First-principles data

We ran r²SCAN on CaCu₂Se₂ (P-3m1, trigonal) and found that its unit cell volume is 97.87 Å³ and its number of atoms in the cell is 5.

We ran GGA-PBEsol on PdZn3 (Pm-3m) and found that its unit cell volume (Z = 1) is 54.79 Å³ and its volume per atom is 13.70 Å³.

When Sc₃IrO (R-3c, rhombohedral) is calculated with r²SCAN, the unit cell volume (hexagonal axes) is 482.6 Å³, the number of formula units Z is 6 and the volume per atom is 16.09 Å³.

We ran r²SCAN on CsNa2ScP2O8 (P-3m1) and found that its unit cell volume (14 atoms) is 191.5 Å³.

We ran WC on YAl2 (Fd-3m) and found that its unit cell volume (Z = 8) is 476.8 Å³.

We ran rVV10 on CdNSe₃ (R-3, rhombohedral) and found that its unit cell volume (hexagonal axes, Z = 6) is 660.5 Å³ and its volume per atom is 22.02 Å³.

When PdIn (Pm-3m, cubic) is calculated with HSE06+D3, the unit cell volume (Z = 1) is 33.16 Å³ and the volume per atom is 16.58 Å³.

When NaZn₄P₃ (R-3m, rhombohedral) is calculated with r²SCAN, the unit cell volume (hexagonal axes, 24 atoms) is 442.6 Å³ and the volume per atom is 18.44 Å³.

When GaSn3C3N (Pm) is calculated with r²SCAN, the unit cell volume (8 atoms) is 119.5 Å³ and the volume per atom is 14.94 Å³.

When monoclinic YNbO₄ is calculated with r²SCAN, the unit cell volume is 295.4 Å³ and the number of formula units Z is 4.

When Ca₃Th₂ZrP₆ (C2/m, monoclinic) is calculated with r²SCAN, the unit cell volume (24 atoms) is 583.0 Å³.

We ran r2SCAN+U on Mn₃ClF₅ (Cmmm, orthorhombic) and found that its unit cell volume (36 atoms) is 517.3 Å³.